Computed values

Compound	Space group	Theory	Self-consistent anisotropy field in PBEsol [T]	Self-consistent magnetic hardness κ in PBEsol	Self-consistent bound on the energy product in PBEsol [kJ/m³]	Magnetisation μ0M in PBEsol [T]
FeIrGa	Pnma	GGA-PBEsol	10.3	2.48	139	0.83